Simulation summary

A (111)-oriented surface of face-centered cubic Ni was studied in r²SCAN, where its work function equals 4.88 eV. In experiments on it, the work function is 5.3 eV ((111) face).

Within r²SCAN, a (010)-oriented surface of SnSi6C (Cm) (9.1 Å film) is found to have a work function of 4.81 eV.

Within r²SCAN, a (0001)-oriented surface of Al2Cr3Ti (P-3m1) is found to have a work function of 3.56 eV.

A (211)-oriented surface of Tc2NbTa (Fm-3m) was studied in r²SCAN, where its work function equals 3.85 eV.

A (021)-oriented surface of PdYSi (Pmmn) (terminated by Y4Pd2Si2 over Pd) was studied in r²SCAN, where its work function equals 3.08 eV.

A (100)-oriented surface of Ga2Co2Y (I4/mmm) (4.0 Å film) was studied in PBEsol+SOC, where its work function equals 4.06 eV.

Within r²SCAN, a (100)-oriented surface of Ga3Co13 (Amm2) (terminated by Co3Ga over Co3Ga and 4 Co) is found to have a work function of 4.45 eV.

Within HSE, a (100)-oriented surface of TaHfSi (P4/nmm) (5.7 Å film) is found to have a work function of 4.22 eV.

A (10-11)-oriented surface of Zr3O2 (R-3c) (13.8 Å film) was studied in r²SCAN, where its work function equals 2.92 eV.

Within r²SCAN, a (311)-oriented surface of IrMn2 (Cmmm) is found to have a work function of 4.75 eV.

Within r²SCAN, a (100)-oriented surface of Li3NaGe2 (Pnma) (terminated by Na over Li) is found to have a work function of 1.72 eV.

A (210)-oriented surface of CrHfP (Pnma) was studied in r²SCAN, where its work function equals 4.06 eV.

Within r²SCAN, a (001)-oriented surface of ZnFe (P4/nmm) is found to have a work function of 4.10 eV.

Within r²SCAN+rVV10, a (331)-oriented surface of MgCu2-type Pd2Ba is found to have a work function of 2.76 eV.

A (111)-oriented surface of V3CaSb4 (Fmmm) (terminated by VSb over Sb) was studied in r²SCAN, where its work function equals 4.01 eV.

A (100)-oriented surface of WCrN2 (Amm2) (terminated by a half layer of N over Cr) was studied in r²SCAN, where its work function equals 5.83 eV.

A (10-11)-oriented surface of Nb2CAs MAX phase (terminated by Nb over C) was studied in r²SCAN, where its work function equals 3.41 eV.

A (100)-oriented surface of BiSr4PO (I4mm) (terminated by BiSr4PO over BiSr4PO) was studied in r²SCAN+rVV10, where its work function equals 2.81 eV.

A sheet of TiHf2Se2Te4 was studied in HSE, where its work function equals 4.96 eV.

A (001)-oriented surface of Fe4ZrP2 (P42/mnm) (terminated by Fe4ZrP2 over Fe4ZrP2) was studied in r²SCAN, where its work function equals 4.22 eV.

A (112)-oriented surface of In5NiCa (P4/mmm) (no spin) was studied in r²SCAN, where its work function equals 3.85 eV.

Within r²SCAN+rVV10, a (301)-oriented surface of Ca8Sb5Te (I-4) (terminated by Ca over Sb) is found to have a work function of 3.55 eV.

Within r²SCAN, the (110) surface of MgAg8Sn2 (C2/m) (7.9 Å film) is found to have a work function of 4.22 eV.

A (100) film of ScMnSi (about 8 Å thick (on the ordered crystal's own axes), with Cr for the outermost Mn) was studied in SOGGA, where its work function equals 3.81 eV.

Within r²SCAN+rVV10, a (01-12)-oriented surface of Sb8Te3 (R-3m) (terminated by Te over Sb) is found to have a work function of 4.37 eV.

Within r²SCAN, a (110)-oriented surface of Pd5CoSi2 (Pmc21) is found to have a work function of 4.75 eV.

Within r²SCAN, a (110)-oriented surface of monoclinic Pt3Si (terminated by Pt2Si over Pt) is found to have a work function of 5.42 eV.

A (001)-oriented surface of SnGaScSrBaO3 (P4/nmm) was studied in r²SCAN, where its work function equals 0.95 eV.

Within DFT-LDA, a (11-20) film of PtY2Te (about 10 Å thick (on the ordered crystal's own axes)) is found to have a work function of 3.36 eV.

Within r²SCAN+rVV10, the (20-1) surface of Au2TiTe3 (C2/m) (ending in Te over Te and TiTe) is found to have a work function of 4.61 eV.

The (001) surface of Y3GaO (Cmcm) was studied in r²SCAN, where its work function equals 2.65 eV.

Within r²SCAN, a (01-12)-oriented surface of GaCu3Li2 (R-3m) is found to have a work function of 2.87 eV.